Calculations on holes in monoclinic In₂Sn₃S₇ (P2₁/m) with r2SCAN+SOC (remark: The undoped crystal's own electrons and holes change the coefficient by 10 μV/K or more up to 10¹⁸ per cm³ at 600 K and up to 10¹⁹ at 900 K, and the second set's often at heavier doping and lower temperature too. Those values hang on the gap, and on giving electrons and holes the same relaxation time. r2SCAN usually makes a gap too narrow. HSE06 gives these bands a gap of 1.02 eV) yield a highest power factor over relaxation time (300 K) of 5.1 ×10¹⁰ W/(m K² s), a highest power factor over relaxation time (600 K) of 8.5 ×10¹⁰ W/(m K² s) and a highest power factor over relaxation time (900 K) of 12 ×10¹⁰ W/(m K² s).
With r2SCAN meta-GGA, we obtain for tetragonal FeRh₂Zn (P4/mmm) a bulk modulus of 208 GPa.
With r2SCAN meta-GGA, we obtain for orthorhombic CrFeIr₂ (Pmmm) a field gradient Vzz (Cr) of -1.41 ×10²¹ V/m², a field gradient's asymmetry (Cr) of 0.94, a quadrupole coupling size (Cr) of 5.10 MHz, a highest NQR line (Cr) of 2.90 MHz and a field gradient Vzz (Fe) of -2.00 ×10²¹ V/m².
With DD-RSH-CAM, we obtain for the N_Te defect in stannite Cu₂CdSiTe₄ a transition level above valence band (0/-1) of 0.04 eV and a transition level below conduction band (0/-1) of 1.47 eV.
With r2SCAN+rVV10, we obtain for C15H12ClN3O5 (P21) a field gradient Vzz (Cl) of 34.4 ×10²¹ V/m², a field gradient's asymmetry (Cl) of 0.13, a quadrupole coupling size (Cl) of 67.9 MHz and a highest NQR line (Cl) of 34.0 MHz.
With r2SCAN+U, we obtain for cubic TlHg₂UF₆ (Fm3̄m) a magnetic moment of 0.1 μB/atom.
With r2SCAN meta-GGA, we obtain for the (101) surface of D022 TaNi₃ (top layer a half layer of Ni, then Ni and Ta) an outer atoms move out from slab middle (Ni) of -0.15 Å.
Calculations on trigonal CaInMoF₆ (P3̄1c) with r2SCAN+U yield an energy above hull of 93 meV/atom and a density of 3.64 g/cm³.
With r2SCAN+rVV10, we obtain for Ag₃Sn(001) on tellurium dioxide (101) (remark: this method failed a lab check: work of separation) a work of separation of 0.532 J/m².
Calculations on orthorhombic TiAu₅ (Cmmm) with SevenNet-l3i5 (machine-learned potential) (remark: doubtful: it relaxed to a cell whose proportions differ from the given one's by over 8%) yield a lowest optical phonon at the zone centre (negative if imaginary) of 41.91 cm⁻¹.
Calculations on monoclinic SmO(OH) (P2₁/m) with HSE06 hybrid DFT (remark: 4f levels left out) yield a computed least direct gap of 5.58 eV.
With a dielectric-dependent hybrid+SOC, we obtain for the interface of yttrium scandate with Ba₀.₅Pb₀.₅Ti₀.₅Ge₀.₅O₃ grown on Ba₀.₅Pb₀.₅Ti₀.₅Ge₀.₅O₃(001) (remark: this method failed a lab check: barrier for electrons) an electron barrier from the first layer into the second of -2.660 eV.
With r2SCAN with HSE06 band edges, we obtain for MgIn on H-terminated diamond(111) (remark: this method failed its lab check) an electron barrier of 4.82 eV and a hole barrier of 0.48 eV.
Calculations on monoclinic BaMoO₃ (Cm) with r2SCAN+U yield an energy above hull of 107 meV/atom and a density of 6.41 g/cm³. As measured, BaMoO3 (perovskite type, Pm-3m) has a density of 7.079 g/cm³ (X-ray cell volume).
Calculations on tetragonal AgCuTlInTe₄ (I4̄) with B3LYP yield a computed smallest direct gap of 0.301 eV.
With r2SCAN meta-GGA, we obtain for CePd2In (P63/mmc) a density of 9.03 g/cm³.
Calculations on amorphous Sn7Se74S19 with r2SCAN+rVV10 (remark: a learned potential made the glass) yield a density of 3.950 g/cm³, a Young's modulus of 11.281 GPa, a mean coordination of 2.153, a mean bond length of 2.365 Å and a formation energy of 0.025 eV/atom.
With r2SCAN+rVV10 and r2SCAN, we obtain for monoclinic GaTe an electron Frohlich coupling of 0.275, an electron polaron binding of 6.3 meV, an electron polaron mass of 0.25 m_e, a hole Frohlich coupling of 0.409, a hole polaron binding of 9.5 meV and a hole polaron mass of 0.43 m_e.
With r2SCAN meta-GGA, we obtain for Mn3N (Amm2) a volume of 12 Å³/atom.
Calculations on triclinic CsHg₂InCl₈ (P1̄) with r2SCAN+rVV10 yield a volume of 29 Å³/atom.
Calculations on tetragonal Ag₃Au₄Sn (I4/mmm) with r2SCAN meta-GGA yield a shear modulus of 18.1 GPa, a Young's modulus of 51.7 GPa, a Poisson ratio of 0.43, a density of 14.1 g/cm³, a hydrostatic bulk modulus of 114 GPa and a universal anisotropy index of 4.9.
With DFT (PBEsol), we obtain for Mo4W5 (P-3m1) (+4.5% shear strain between [1-100] and [0001]) (remark: without LO-TO splitting) a highest zone-center phonon of 263 cm-1.
Calculations on Hf3GeO8 (I-42m) (against: GaAs) with G0W0@r2SCAN yield a computed band gap by G0W0 of 6.92 eV.
With r2SCAN meta-GGA, we obtain for argyrodite Li₆O(PO₄)Cl a density of 2.26 g/cm³, an energy above competing phases of 5 meV/atom and a cohesive energy of 4.54 eV/atom.
Calculations on monoclinic Ag₂CO₃ (P2₁/m) with r2SCAN meta-GGA yield a mean phonon frequency (Ag) of 96 cm-1, a mean phonon frequency (C) of 966 cm-1 and a mean phonon frequency (O) of 490 cm-1.
With r2SCAN meta-GGA, we obtain for triclinic PbSi₇P₁₀ (P1) an energy above hull of 0.0 meV/atom, a cohesive energy of 4.03 eV/atom, a density of 3.20 g/cm³ and a formation energy with spin-orbit coupling of -0.166 eV/atom.
With HSE06 hybrid DFT, we obtain for orthorhombic Na₂TiO₂S (Cmcm) a computed least direct gap of 3.64 eV.
Calculations on monoclinic CaY₃Pt₄Zn₂ (C2) with DFT (PBEsol) (remark: without LO-TO splitting) yield a highest zone-center phonon of 232 cm-1.
With r2SCAN meta-GGA, we obtain for Ca2WO5 (C2) a formation energy of -2.9 eV/atom.
Calculations on orthorhombic Ca₃PdGa₂ (Pnma) with r2SCAN meta-GGA yield a field gradient Vzz (Pd) of 8.64 ×10²¹ V/m², a field gradient's asymmetry (Pd) of 0.08, a quadrupole coupling size (Pd) of 138 MHz and a highest NQR line (Pd) of 41.3 MHz.
Calculations on orthorhombic Sr₃ScP₃ (Pnma) (at 600 K) with r2SCAN+rVV10 yield a median free path (heat carriers) of 9.8 nm, a median speed (heat carriers) of 2.3 km/s and a median lifetime (heat carriers) of 4.4 ps.
Calculations on monoclinic CrTiVSe₄ (Cm) with r2SCAN and PBEsol+U yield a largest longitudinal e of 0.27 C/m², a largest longitudinal d of 2.1 pC/N, a largest shear d of 3.6 pC/N, a size of hydrostatic d of 3.0 pC/N, a largest longitudinal g of 13.5 mV m/N and a largest thickness coupling k2 of 0.3 %.